Simulation summary

We ran DFT (PBEsol) on Co₂Pt₂NiAl (space group C2/m) (uniaxial ε_[001] = +3%, ε_⊥ = 0) and found that its electronic density of states near the Fermi level (within about 0.2 eV) is 1.118 states/eV per atom, its spin polarization near E_F is -59.46 %, its maximum site-projected spin moment is 1.578 Bohr magnetons, its strain energy per atom is 11.33 meV per atom and its uniaxial tensile stress (negative in compression) is 9.421 GPa.
We ran DFT (r2SCAN) on Heusler Co₂MnGa (uniaxial strain ∥ [110]: -0.8%) and found that its electronic density of states near the Fermi level (within about 0.2 eV) is 0.576 states/eV per atom, its ⟨v_F⟩ is 2.305 10⁵ m/s, its spin polarization near E_F is 28.82 % and its maximum site-projected spin moment is 2.833 Bohr magnetons. Experiment gives unstrained Co2MnGa (L21, Fm-3m) an ordered moment of 3 μB (for Mn).
When Ti₃Ge (space group Pm3̄n) is calculated with SG4, the electronic density of states near the Fermi level (within about 0.2 eV) is 1.480 states/eV per atom, the Hill shear modulus is 60.45 GPa, the E_VRH is 157.7 GPa, the elastic constant C11 is 237.5 GPa, the elastic constant C12 is 82.99 GPa and the elastic constant C44 is 51.27 GPa.
When Hf₄B₂GeZn (space group P6̄m2) (using the Hf₄C₂GeZn cell parameters) is calculated with HISS, the electronic density of states near the Fermi level (within about 0.2 eV) is 0.346 states/eV per atom.
When HfCu₄Zn (space group F4̄3m) is calculated with MS-B86bl, the electronic density of states near the Fermi level (within about 0.2 eV) is 0.184 states/eV per atom.
When Zr₄CdSiC₂ (space group P6̄m2) (using the Zr₄InSiC₂ cell parameters) is calculated with DFT (r2SCAN), the electronic density of states near the Fermi level (within about 0.2 eV) is 0.442 states/eV per atom.
We ran DFT (r2SCAN) on MgZnSn (space group F4̄3m) and found that its electronic density of states near the Fermi level (within about 0.2 eV) is 0.195 states/eV per atom, its ⟨v_F⟩ is 9.020 10⁵ m/s, its Drude ħω_p (rms average over x, y and z) is 4.411 eV and its bulk resistivity × MFP, directional mean is 24.15 10⁻¹⁶ Ω m².
When the (001) face of V₂Pt (space group I4/mmm) (11.8 Å thick) is calculated with hybrid DFT (HSE06), the electronic density of states near the Fermi level (within about 0.2 eV) is 0.932 states/eV per atom.
We ran DFT (r2SCAN) on RuGe (space group P6/mmm) and found that its electronic density of states near the Fermi level (within about 0.2 eV) is 1.074 states/eV per atom.
When Sc₃CoPt₂ (space group P4/mmm) is calculated with DFT (r2SCAN), the electronic density of states near the Fermi level (within about 0.2 eV) is 0.424 states/eV per atom, the spin polarization near E_F is 28.42 % and the maximum site-projected spin moment is 1.477 Bohr magnetons.
When Sc₂Rh₄TlAl (space group P4/mmm) is calculated with vdW-DF3-opt1, the electronic density of states near the Fermi level (within about 0.2 eV) is 0.228 states/eV per atom.
When the (101) face of Nb₃B₂ (space group P4/mbm) (5.8 Å thick) is calculated with r²SCAN+SOC, the electronic density of states near the Fermi level (within about 0.2 eV) is 0.606 states/eV per atom.
When TaNbAl (space group I4mm) is calculated with WC, the electronic density of states near the Fermi level (within about 0.2 eV) is 1.042 states/eV per atom and the ⟨v_F⟩ is 2.816 10⁵ m/s.
We ran r²SCAN+D3(BJ) on Ta₂MoS₄Te₂ (space group P3m1) and found that its electronic density of states near the Fermi level (within about 0.2 eV) is 0.703 states/eV per atom.
We ran DFT (r2SCAN) on WPt5 (space group P4/mmm) (remark: doubtful: the average over energy may be far from the value at the Fermi level itself, and can even change the other way) and found that its electronic density of states near the Fermi level (within about 0.2 eV) is 1.149 states/eV per atom.
We ran HSEsol on FePtCu2 (space group I-4m2) and found that its electronic density of states near the Fermi level (within about 0.2 eV) is 0.216 states/eV per atom, its spin polarization near E_F is -10.48 % and its maximum site-projected spin moment is 3.494 Bohr magnetons.
We ran HSE03 on Nb₄W₅ (space group I4/mmm) (uniaxial strain ∥ [110]: +2.4%) and found that its electronic density of states near the Fermi level (within about 0.2 eV) is 0.530 states/eV per atom.
We ran OFR2 on D1a WNi₄ ((110) in-plane biaxial strain of +3%) and found that its electronic density of states near the Fermi level (within about 0.2 eV) is 0.972 states/eV per atom.
When Zr4NbN5 (space group R-3m) is calculated with DFT (r2SCAN), the electronic density of states near the Fermi level (within about 0.2 eV) is 0.326 states/eV per atom.
We ran DFT (PBEsol) on IrCu₆ (space group R3̄m) (uniaxial strain ∥ [0001]: -0.5%) and found that its electronic density of states near the Fermi level (within about 0.2 eV) is 0.413 states/eV per atom, its strain energy per atom is 0.342 meV per atom and its uniaxial tensile stress (negative in compression) is -1.514 GPa.
We ran DFT (r2SCAN) on TiNi₂Si (space group P6₃/mmc) and found that its electronic density of states near the Fermi level (within about 0.2 eV) is 0.650 states/eV per atom.
When the (112̄0) face of ZnInF₆ (space group R3̄) (7.9 Å thick) is calculated with DFT-LDA, the electronic density of states near the Fermi level (within about 0.2 eV) is 1.077 states/eV per atom.
When MgYFe4 (space group F-43m) is calculated with rVV10, the electronic density of states near the Fermi level (within about 0.2 eV) is 1.188 states/eV per atom, the spin polarization near E_F is -31.38 % and the maximum site-projected spin moment is 2.004 Bohr magnetons.
When ZrCrAu₈ (space group P4/m) (using the ZrTiAu₈ cell parameters) is calculated with r²SCAN+rVV10, the electronic density of states near the Fermi level (within about 0.2 eV) is 0.378 states/eV per atom and the maximum site-projected spin moment is 3.820 Bohr magnetons.
When ordered Sn₀.₇₅Si₀.₂₅ (space group I4̄2d) is calculated with rMS-RPBEl, the electronic density of states near the Fermi level (within about 0.2 eV) is 0.492 states/eV per atom.
When Ti₄RuPd (space group P4/mmm) is calculated with hybrid DFT (HSE06) (remark: doubtful: the average over energy may be far from the value at the Fermi level itself, and can even change the other way), the electronic density of states near the Fermi level (within about 0.2 eV) is 0.509 states/eV per atom.
When LaYMgAl (space group P4mm) (using the LaYAgAl cell parameters) is calculated with BLYP, the electronic density of states near the Fermi level (within about 0.2 eV) is 0.874 states/eV per atom.
We ran SOGGA on ordered In₀.₅Ga₀.₅Bi (space group C2/m) ((001) in-plane biaxial strain of +2.4%) and found that its electronic density of states near the Fermi level (within about 0.2 eV) is 0.433 states/eV per atom.
We ran WC on MgTi2Zn (space group P4mm) and found that its electronic density of states near the Fermi level (within about 0.2 eV) is 0.952 states/eV per atom and its ⟨v_F⟩ is 2.463 10⁵ m/s.
When the (101̄1) face of Ti₃In₂ (space group R3̄m) (7.8 Å thick) is calculated with DFT (PBEsol), the electronic density of states near the Fermi level (within about 0.2 eV) is 1.290 states/eV per atom, the spin polarization near E_F is -14.23 % and the maximum site-projected spin moment is 0.794 Bohr magnetons.
We ran rev-vdW-DF2 on LaRuZn₄ (space group F4̄3m) and found that its electronic density of states near the Fermi level (within about 0.2 eV) is 0.612 states/eV per atom.
We ran DFT (PBEsol) on La₄ZnAg₂In (space group R3̄m) and found that its electronic density of states near the Fermi level (within about 0.2 eV) is 1.106 states/eV per atom.